Computed values

We ran a learned potential, harmonic, on a structure that the potential relaxed and DFT didn't on rhombohedral Li24FeNb7O32 (R3m) (element: Fe) and found that its upper-to-lower edge frequency ratio of the lowest phonon band gap (machine-learning potential, 1 if no gap) is 1.08, its vibrational zero-point energy calculated with a machine learning force field is 72.5 meV per atom, its vibrational contribution to the entropy at T = 298 K (ML potential) is 1005 J/(mol K) and its Fe-projected average phonon frequency ⟨ω⟩ (ML potential) is 345 cm-1. We ran GGA-PBEsol on cubic Ti4NiPt3Ge4 (P-43m) and found that its mean linear expansion coefficient α at 300 K is 7.268 ×10⁻⁶ K⁻¹, its Grüneisen γ(300 K) is 1.570, its constant-pressure heat capacity at 300 K is 278.5 J/(mol K) and its standard entropy at 298.15 K is 351.2 J/(mol K). We ran PBEsol+DMFT on tetragonal Mn3Fe3Co2Ni2 (P4mm) and found that its electronic specific heat coefficient is 120.9 mJ/(mol K²). When CaFeSi2 (Cmcm) (at 10 GPa) is calculated with PBEsol+DMFT, the electronic specific heat coefficient is 9.460 mJ/(mol K²). When NbAgCo4 (F-43m) is calculated with PBEsol+DMFT, the electronic specific heat coefficient is 45.510 mJ/(mol K²). When a-ITZO (Zn:In:Sn = 48:39:13) is calculated with r²SCAN+rVV10 (remark: a learned potential made the glass), the vibrational entropy (300 K) is 2.72 k_B per atom and the ZPVE is 59.9 meV per atom. When hexagonal BaAu2In (P6_3/mmc) is calculated with r²SCAN, the energy above the hull (EAH) is 80 meV per atom, the cohesive energy Ec is 3.46 eV atom⁻¹, the density of states at the Fermi level is 0.51 per eV per atom, the Sommerfeld constant without mass enhancement is 4.84 mJ/(mol K²), the theoretical density is 9.65 g/cc and the energy of formation including the spin-orbit interaction is -0.637 eV atom⁻¹. When orthorhombic TaPd5 (Cmmm) ((010) plane strained biaxially by +2.4%, remaining dimensions unchanged) is calculated with PBEsol+DMFT, the electronic specific heat coefficient is 6.858 mJ/(mol K²). We ran r²SCAN on tetragonal YIrAl5 (P4/mmm) and found that its energy above the hull (EAH) is 25 meV per atom, its cohesive energy Ec is 4.86 eV atom⁻¹, its density of states at the Fermi level is 0.23 per eV per atom, its Sommerfeld constant without mass enhancement is 3.78 mJ/(mol K²), its theoretical density is 5.46 g/cc and its energy of formation including the spin-orbit interaction is -0.687 eV atom⁻¹. When trigonal ScInN2 (P-3m1) is calculated with PET-OMAD-S (machine-learned potential), the minimum optical phonon frequency ω_min at the Γ point (imaginary modes negative) is 77.51 cm-1, the mean linear expansion coefficient α at 300 K is 10.31 ×10⁻⁶ K⁻¹, the Grüneisen γ(300 K) is 2.039, the constant-pressure heat capacity at 300 K is 82.56 J/(mol K) and the standard entropy at 298.15 K is 83.68 J/(mol K). When tetragonal zinc antimonite (ZnSb2O4) (P4_2/mbc) is calculated with r²SCAN, the lattice vibrational entropy at 50 K is 20.3 J/(mol K), the lattice vibrational entropy at 100 K is 57.4 J/(mol K), the lattice vibrational entropy at 200 K is 123.2 J/(mol K), the lattice vibrational entropy at 298 K is 174.3 J/(mol K), the lattice vibrational entropy at 600 K is 282.8 J/(mol K) and the lattice vibrational entropy at 1000 K is 368.2 J/(mol K). When cubic Ag9In4 (P-43m) is calculated with r²SCAN, the energy above the hull (EAH) is 0.0 meV per atom, the cohesive energy Ec is 2.78 eV atom⁻¹, the density of states at the Fermi level is 0.16 per eV per atom, the Sommerfeld constant without mass enhancement is 4.8 mJ/(mol K²) and the theoretical density is 9.71 g/cc. Experimentally, it has a density of 9.9 g/cm³ (Al4Cu9 type). When orthorhombic VNiGe (Pnma) is calculated with PBEsol+DMFT, the electronic specific heat coefficient is 8.952 mJ/(mol K²). We ran r²SCAN on cubic ScTaRh6 (Fm-3m) and found that its energy above the hull (EAH) is 0.0 meV per atom, its cohesive energy Ec is 6.24 eV atom⁻¹, its density of states at the Fermi level is 0.58 per eV per atom, its Sommerfeld constant without mass enhancement is 11.04 mJ/(mol K²), its theoretical density is 12.02 g/cc and its energy of formation including the spin-orbit interaction is -0.660 eV atom⁻¹. We ran r²SCAN, harmonic, at constant volume on hexagonal MnNi3Ge2 (P6_3/mmc) and found that its Cv (r2SCAN, harmonic, T = 298 K) is 140.4 J/(mol K). When LiZn3 (Pnma) is calculated with r²SCAN, quasi-harmonic to first order, at constant pressure, with the electrons' part, if any, the r2SCAN-calculated heat capacity Cp at 300 K is 97.6 J/(mol K). We ran PBEsol+DMFT on tetragonal Sc2RhSn (P4/mmm) and found that its electronic specific heat coefficient is 4.992 mJ/(mol K²). When shandite Ni3Sn2S2 is calculated with r²SCAN, the CV at 50 K is 58.1 J/(mol K), the CV at 100 K is 109.2 J/(mol K), the CV at 200 K is 148.4 J/(mol K), the CV at 298 K is 161.7 J/(mol K), the CV at 600 K is 170.8 J/(mol K) and the CV at 1000 K is 173.6 J/(mol K). We ran r²SCAN+rVV10 on triclinic H9Si3N (P-1) and found that its CV at 50 K is 35 J/(mol K), its CV at 100 K is 66 J/(mol K), its CV at 200 K is 104 J/(mol K), its CV at 298 K is 140 J/(mol K), its CV at 600 K is 216 J/(mol K) and its CV at 1000 K is 265 J/(mol K). When La3OS2 (P-3m1) is calculated with r²SCAN, the energy above the hull (EAH) is 81 meV per atom, the cohesive energy Ec is 6.00 eV atom⁻¹, the density of states at the Fermi level is 0.48 per eV per atom, the Sommerfeld constant without mass enhancement is 6.84 mJ/(mol K²) and the theoretical density is 6.12 g/cc. We ran PBEsol+DMFT on hexagonal niobium disilicide (NbSi2) and found that its electronic specific heat coefficient is 2.793 mJ/(mol K²). Experiment gives NbSi2 (P6422) a Sommerfeld coefficient of 3.45 mJ/(mol K²) (low-temperature specific heat). When monoclinic La3YNi2 (C2/m) is calculated with r²SCAN, the energy above the hull (EAH) is 25 meV per atom, the cohesive energy Ec is 4.41 eV atom⁻¹, the density of states at the Fermi level is 0.89 per eV per atom, the Sommerfeld constant without mass enhancement is 12.54 mJ/(mol K²) and the theoretical density is 6.19 g/cc. We ran r²SCAN+U on monoclinic CrIrO4 (P2/c) and found that its energy above the hull (EAH) is 63 meV per atom, its density of states at the Fermi level is 0.33 per eV per atom, its Sommerfeld constant without mass enhancement is 4.68 mJ/(mol K²), its theoretical density is 8.45 g/cc and its energy of formation including the spin-orbit interaction is -1.546 eV atom⁻¹. We ran r²SCAN+rVV10 on trigonal CaCl2·6H2O (P321) and found that its CV at 50 K is 52 J/(mol K), its CV at 100 K is 134 J/(mol K), its CV at 200 K is 237 J/(mol K), its CV at 298 K is 292 J/(mol K), its CV at 600 K is 365 J/(mol K) and its CV at 1000 K is 412 J/(mol K). Measurements on it find a heat capacity of 307 J/(mol K) for CaCl2(H2O)6 (298 K).